Calculated properties

Calculations on BaPbOS in Pca21 with r2SCAN+rVV10 yield a field gradient Vzz (O) of 6.34 ×10²¹ V/m², a field gradient's asymmetry (O) of 0.28, a quadrupole coupling size (O) of 3.92 MHz, a highest NQR line (O) of 1.16 MHz, a field gradient Vzz (S) of 6.02 ×10²¹ V/m² and a field gradient's asymmetry (S) of 0.95.
Calculations on YAm₅N₆ in C2/m, monoclinic with DFT (r2SCAN) yield a field gradient Vzz (Y) of -0.18 ×10²¹ V/m² and a field gradient's asymmetry (Y) of 0.47.
Calculations on BaCuTe₂S₄ in I-42m, tetragonal with DFT (r2SCAN) yield a field gradient Vzz (Ba) of -5.22 ×10²¹ V/m², a field gradient's asymmetry (Ba) of 0.00, a quadrupole coupling size (Ba) of 29.8 MHz, a highest NQR line (Ba) of 14.9 MHz, a field gradient Vzz (Cu) of -1.57 ×10²¹ V/m² and a field gradient's asymmetry (Cu) of 0.00.
Calculations on K₂BaCr₂O₈ in R-3m, rhombohedral with DFT (r2SCAN) yield a field gradient Vzz (K) of -0.99 ×10²¹ V/m², a field gradient's asymmetry (K) of 0.00, a quadrupole coupling size (K) of 1.45 MHz, a highest NQR line (K) of 0.723 MHz, a field gradient Vzz (Ba) of -19.8 ×10²¹ V/m² and a field gradient's asymmetry (Ba) of 0.00.
With DFT (r2SCAN), we obtain for Sc₈Sn in I4/mmm, tetragonal a field gradient Vzz (Sn) of -4.61 ×10²¹ V/m² and a field gradient's asymmetry (Sn) of 0.00.
With r2SCAN+rVV10, we obtain for RbLi₂SbS₄ in I-42m, tetragonal a field gradient Vzz (Rb) of 0.32 ×10²¹ V/m², a field gradient's asymmetry (Rb) of 0.00, a quadrupole coupling size (Rb) of 1.05 MHz, a highest NQR line (Rb) of 0.523 MHz, a field gradient Vzz (Li) of 0.156 ×10²¹ V/m² and a field gradient's asymmetry (Li) of 0.00.
With DFT (r2SCAN), we obtain for HfTaSn in I4/mmm, tetragonal a field gradient Vzz (Hf) of -18.4 ×10²¹ V/m², a field gradient's asymmetry (Hf) of 0.00, a quadrupole coupling size (Hf) of 1498 MHz, a highest NQR line (Hf) of 321 MHz, a field gradient Vzz (Ta) of -16.1 ×10²¹ V/m² and a field gradient's asymmetry (Ta) of 0.08.
Calculations on PtCrRhO₆ in P-31c, trigonal with DFT (r2SCAN) yield a field gradient Vzz (O) of -9.96 ×10²¹ V/m², a field gradient's asymmetry (O) of 0.98, a quadrupole coupling size (O) of 6.17 MHz and a highest NQR line (O) of 1.64 MHz.
With r2SCAN+rVV10, we obtain for PbZnO₂ in Pmn2₁, orthorhombic a field gradient Vzz (Pb) of -30.0 ×10²¹ V/m², a field gradient's asymmetry (Pb) of 0.87, a field gradient Vzz (Zn) of 4.31 ×10²¹ V/m², a field gradient's asymmetry (Zn) of 0.81, a quadrupole coupling size (Zn) of 12.7 MHz and a highest NQR line (Zn) of 3.47 MHz.
With DFT (r2SCAN), we obtain for HfZr₂NiRu₂Al₃ in Amm2, orthorhombic a field gradient Vzz (Ru) of 10.0 ×10²¹ V/m², a field gradient's asymmetry (Ru) of 0.10, a quadrupole coupling size (Ru) of 111 MHz and a highest NQR line (Ru) of 33.3 MHz.
With DFT (r2SCAN), we obtain for WMo₂Mn₅B₂ in P4/mbm, tetragonal a field gradient Vzz (B) of -0.59 ×10²¹ V/m², a field gradient's asymmetry (B) of 0.25, a quadrupole coupling size (B) of 0.584 MHz and a highest NQR line (B) of 0.295 MHz.
Calculations on CaAgSeI in R-3m, rhombohedral with r2SCAN+rVV10 yield a field gradient Vzz (Ag) of -1.20 ×10²¹ V/m², a field gradient's asymmetry (Ag) of 0.00, a field gradient Vzz (Ca) of 0.26 ×10²¹ V/m², a field gradient's asymmetry (Ca) of 0.00, a quadrupole coupling size (Ca) of 0.254 MHz and a highest NQR line (Ca) of 0.055 MHz.